Cr1 Mo2 O6 V1 (R3) / PBEsol+DMFT / largest long-lived d-shell local moment in the paramagnetic state 0.432 μB / largest instantaneous d-shell moment m_inst 1.862 μB / quasiparticle mass enhancement 1/Z 1.477
Cu3 O5 Sr2 (Cmmm) / PBEsol+DMFT / largest long-lived d-shell local moment in the paramagnetic state 0.337 μB / largest instantaneous d-shell moment m_inst 0.906 μB